First-principles data

According to r2SCAN with HSE06 band edges, substitutional Br on the S site (Br_S) in IrSiS (P2_1/c, monoclinic) (remark: further charges may be stable) has a trap level Et − Ev (+/0) of 1.78 eV and a trap depth Ec − Et (+/0) of 0.04 eV. At the HSE06 level, substitutional Zr on the Ac site (Zr_Ac) in Rb3Ac2BiS6 (C2/m, monoclinic) shows a trap level Et − Ev (+/0) of 2.95 eV, a trap depth Ec − Et (+/0) of 0.80 eV, a trap level Et − Ev (0/-) of 3.01 eV, a trap depth Ec − Et (0/-) of 0.75 eV, a trap level Et − Ev (-/2-) of 3.05 eV and a trap depth Ec − Et (-/2-) of 0.71 eV. At the DD-RSH-CAM level, Nd on Pd's site in Pd(IO3)2 (Pbca) (remark: further charges may be stable; 4f levels left out) shows a trap level Et − Ev (+/0) of 2.76 eV and a trap depth Ec − Et (+/0) of 1.55 eV. According to r2SCAN with HSE06 band edges, a Cd vacancy (V_Cd) in CdZn2S3 (Cc, monoclinic) has a trap level Et − Ev (2+/0) of 0.54 eV, a trap depth Ec − Et (2+/0) of 2.28 eV, a trap level Et − Ev (-/2-) of 1.26 eV and a trap depth Ec − Et (-/2-) of 1.56 eV. At the HSE06 level, substitutional S on the Cl site (S_Cl) in C21H14BrClN2 (P-1, triclinic) shows a trap level Et − Ev (0/-) of 2.25 eV and a trap depth Ec − Et (0/-) of 1.76 eV. According to HSE06, Y on Ru's site in NaYRuH6 (F-43m) (remark: further charges may be stable) has a trap level Et − Ev (+/0) of 3.27 eV and a trap depth Ec − Et (+/0) of 0.67 eV. At the HSE06 level, S on O's site in amorphous Nb2O5 (mean over sites) (remark: this method failed its lab check; a learned potential made the glass) shows a trap level Et − Ev (2+/+) of 3.35 eV, a trap depth Ec − Et (2+/+) of 0.96 eV, a trap level Et − Ev (+/0) of 1.97 eV, a trap depth Ec − Et (+/0) of 2.34 eV, a trap level Et − Ev (0/-) of 4.05 eV and a trap depth Ec − Et (0/-) of 0.26 eV. At the HSE06 level, Ce on Hf's site in amorphous HfSiO4 (mean over sites) (remark: this method failed its lab check; a learned potential made the glass) shows a trap level Et − Ev (+/0) of 0.69 eV, a trap depth Ec − Et (+/0) of 5.25 eV, a trap level Et − Ev (0/-) of 3.05 eV and a trap depth Ec − Et (0/-) of 2.89 eV. At the DD-RSH-CAM level, substitutional Si on the Al site (Si_Al) in GaAl2N3 (Cc, monoclinic) (site 4a at 0.5 0.08 0.5) shows a trap level Et − Ev (+/0) of 5.27 eV and a trap depth Ec − Et (+/0) of 0.07 eV. At the r2SCAN with HSE06 band edges level, N on S's site in CoSbS3 (Pnma) (site 4c at 0.28 0.25 0.21) shows a trap level Et − Ev (0/-) of 0.01 eV and a trap depth Ec − Et (0/-) of 1.04 eV. At the HSE06 level, Sb on Ge's site in SrCu2GeSe4 (Ama2) shows a trap level Et − Ev (+/0) of 0.77 eV, a trap depth Ec − Et (+/0) of 0.93 eV, a trap level Et − Ev (0/-) of 1.18 eV and a trap depth Ec − Et (0/-) of 0.52 eV. At the r2SCAN with HSE06 band edges level, substitutional O on the F site (O_F) in Na4AgF5 (Immm, orthorhombic) (site 2d at 0.5 0 0.5) (remark: further charges may be stable) shows a trap level Et − Ev (0/-) of 2.33 eV and a trap depth Ec − Et (0/-) of 1.35 eV. At the HSE06 level, the complex formed by substitutional Li on the Zn site and substitutional S on the O site (Li_Zn–S_O) in B4 zinc oxide (remark: Li_Zn–S_O(+3) has rearranged away from the named sites; Li_Zn–S_O(+3) may not be converged) shows a trap level Et − Ev (3+/+) of 0.58 eV and a trap depth Ec − Et (3+/+) of 1.95 eV. At the r2SCAN with HSE06 band edges level, F on O's site in Li3NbO4 (I-43m) (site 24g at 0.12 0.12 0.64) shows a trap level Et − Ev (+/0) of 4.47 eV and a trap level Et − Ev (0/-) of 4.79 eV. According to HSE06, substitutional Ce on the Na site (Ce_Na) in Na2BeB2O5 (C2/c, monoclinic) (remark: further charges may be stable) has a trap level Et − Ev (0/2-) of 6.45 eV and a trap depth Ec − Et (0/2-) of 0.31 eV. At the HSE06 level, a N-on-Al antisite defect (N_Al) in InAl7N8 (Cm, monoclinic) (site 4b at 0.34 0.25 0.18) (remark: further charges may be stable) shows a trap level Et − Ev (2+/+) of 0.96 eV, a trap depth Ec − Et (2+/+) of 3.59 eV, a trap level Et − Ev (+/0) of 1.83 eV, a trap depth Ec − Et (+/0) of 2.72 eV, a trap level Et − Ev (0/-) of 2.45 eV and a trap depth Ec − Et (0/-) of 2.10 eV. At the r2SCAN with HSE06 band edges level, a Ca vacancy (V_Ca) in Ca3Al2As4 (C2/c, monoclinic) (site 8f at 0.12 0.37 0.98) shows a trap level Et − Ev (0/-) of 0.01 eV, a trap depth Ec − Et (0/-) of 1.72 eV, a trap level Et − Ev (-/2-) of 0.06 eV and a trap depth Ec − Et (-/2-) of 1.67 eV. According to HSE06, substitutional Sc on the Mg site (Sc_Mg) in MgInAlTe4 (I-4, tetragonal) has a trap level Et − Ev (+/0) of 1.70 eV, a trap depth Ec − Et (+/0) of 0.48 eV, a trap level Et − Ev (0/-) of 1.91 eV and a trap depth Ec − Et (0/-) of 0.27 eV. At the HSE06 level, F on Te's site in MoTe2 (P-6m2) (site 2h at 1/3 2/3 0.08) shows a trap level Et − Ev (+/0) of 0.54 eV and a trap depth Ec − Et (+/0) of 0.74 eV. At the r2SCAN with HSE06 band edges level, Ti vacancy in Li2Ti6O13 (C2/m) (site 4i at 0.23 0 0.77) (remark: further charges may be stable) shows a trap level Et − Ev (-/4-) of 2.20 eV and a trap depth Ec − Et (-/4-) of 2.43 eV. At the r2SCAN level, the complex formed by substitutional Mg on the Sc site and a H interstitial defect (Mg_Sc–H_i) in cubic scandia (Ia-3, cubic) shows a trap level Et − Ev (+/0) of -0.17 eV and a trap level Et − Ev (0/2-) of 3.32 eV. According to r2SCAN with HSE06 band edges, substitutional Tb on the Mg site (Tb_Mg) in NaCl-type magnesium selenide (remark: further charges may be stable; 4f levels left out) has a trap level Et − Ev (+/0) of 2.64 eV and a trap depth Ec − Et (+/0) of 0.01 eV. At the r2SCAN with HSE06 band edges level, interstitial Mg in Mg4ZrN4 (P-1) (remark: further charges may be stable) shows a trap level Et − Ev (2+/+) of 2.08 eV and a trap depth Ec − Et (2+/+) of 0.33 eV. According to r2SCAN+rVV10 with HSE06 band edges, a Se vacancy (V_Se) in chalcostibite-type copper antimony diselenide (site 4c at 0.12 0.25 0.32) (remark: further charges may be stable) has a trap level Et − Ev (2+/0) of 0.45 eV and a trap depth Ec − Et (2+/0) of 0.76 eV. At the PBE0 level, the complex formed by substitutional Al on the Hf site and substitutional In on the Hf site (Al_Hf–In_Hf) in m-hafnia (remark: the host may rearrange around Al_Hf–In_Hf(0)) shows a trap level Et − Ev (0/2-) of 1.95 eV. At the r2SCAN with HSE06 band edges level, substitutional Al on the Zr site (Al_Zr) in K2ZrSi3O9 (P6_3/m, hexagonal) (remark: further charges may be stable) shows a trap level Et − Ev (0/-) of 2.16 eV and a trap depth Ec − Et (0/-) of 4.52 eV. At the r2SCAN+rVV10 with HSE06 band edges level, substitutional O on the Sb site (O_Sb) in SrLaSbTe (R3m, rhombohedral) shows a trap level Et − Ev (+/0) of 0.90 eV and a trap depth Ec − Et (+/0) of 0.01 eV. According to HSE06, S vacancy in CsCuS4 (P212121) (site 4a at 0.18 0.9 0.1) has a trap level Et − Ev (+/0) of 0.12 eV, a trap depth Ec − Et (+/0) of 2.72 eV, a trap level Et − Ev (0/-) of 1.99 eV, a trap depth Ec − Et (0/-) of 0.85 eV, a trap level Et − Ev (-/2-) of 2.16 eV and a trap depth Ec − Et (-/2-) of 0.68 eV. According to HSE06, substitutional C on the O site (C_O) in silver zinc phosphate (AgZnPO4) (P2_1, monoclinic) (site 2a at 0.33 0.47 0.16) has a trap level Et − Ev (-/2-) of 3.24 eV and a trap depth Ec − Et (-/2-) of 0.65 eV. According to HSE06, Al vacancy in Al2SiTe (I-42d) has a trap level Et − Ev (+/-) of 0.54 eV, a trap depth Ec − Et (+/-) of 1.04 eV, a trap level Et − Ev (-/2-) of 1.32 eV and a trap depth Ec − Et (-/2-) of 0.27 eV. According to r2SCAN+rVV10 with HSE06 band edges, substitutional F on the S site (F_S) in molybdenum disulphide (MoS2) (P6_3/mmc, hexagonal) (remark: The perfect crystal gains by a distortion that a defect or a carrier set off in another calculation, so it is probably unstable at 0 K, and these numbers are for the undistorted form) has a trap level Et − Ev (+/0) of 0.76 eV, a trap depth Ec − Et (+/0) of 0.99 eV, a trap level Et − Ev (0/-) of 1.74 eV and a trap depth Ec − Et (0/-) of 0.00 eV. At the HSE06 level, substitutional Si on the Al site (Si_Al) in Al2CS (I-42d, tetragonal) shows a trap level Et − Ev (+/0) of 2.48 eV and a trap depth Ec − Et (+/0) of 0.05 eV.